First-principles data

1. GaHfRh in P-62m, (11-21) surface plane: r2SCAN meta-GGA γ_surf 1.73 J m-2
2. double perovskite dicesium sodium yttrium hexachloride, (1 0 0) surface plane, half a plane of Cs2Cl2 termination above NaYCl4: r2SCAN+rVV10 γ_surf 0.33 J m-2
3. tungsten dinitride in P6_422, (11-20) surface plane, 6.8 Å thick: HSE06 hybrid DFT (remark: doubtful: it includes the strain energy of another functional's geometry) γ_surf 2.74 J m-2
4. Co7Mn in Fm-3m, (3 3 1) surface plane: r2SCAN meta-GGA γ_surf 2.61 J m-2